Computed values

tri-alpha-PbO2-type ZnTa$_{2}$O$_{6}$ was studied in r2SCAN, where its mass-specific heat capacity at 300 K equals 0.329 kJ/(kg K).
monoclinic Gd$_{2}$O$_{3}$ in #12 was studied in r2SCAN, where its mass-specific heat capacity at 300 K equals 0.292 kJ/(kg K).
Within r2SCAN, Cu$_{2}$HgO$_{4}$ in #88 is found to have a mass-specific heat capacity at 300 K of 0.350 kJ/(kg K).
BaCuTe$_{2}$O$_{7}$ in #40 was studied in r2SCAN, where its mass-specific heat capacity at 300 K equals 0.380 kJ/(kg K).